Calculated properties

Crystal  Symmetry  Case  Method  Result
Cd3Hg3S2Se4  P3m1  -  DFT-PBEsol  lowest ω_opt(Γ) (< 0 if imaginary) 17.90 cm^-1; mean κ_lat (T = 300 K) 1.128 W m⁻¹ K⁻¹; κ_L (⊥ c, 300 K) 1.327 W m⁻¹ K⁻¹; directionally averaged lattice thermal conductivity at 300 K without isotope scattering 1.137 W m⁻¹ K⁻¹
In2PdNi  P4/mmm  strained +6.75% in shear between [001] and [100]  HSEsol  lowest ω_opt(Γ) (< 0 if imaginary) 54.87 cm^-1
Y2SiMoO8  I-4  (001) in-plane biaxial strain of +2.4%  r2SCAN+D3(BJ)-ATM  lowest ω_opt(Γ) (< 0 if imaginary) 110.2 cm^-1; mean electronic dielectric constant ε_∞ 4.302; static refractive index n(0) averaged over directions 2.074; birefringence n_∥ − n_⊥ relative to the optic axis -0.091
kotulskite (PdTe)  P63/mmc  -2.25% uniaxial strain along [0001], other dimensions held  HISS  lowest ω_opt(Γ) (< 0 if imaginary) 78.45 cm^-1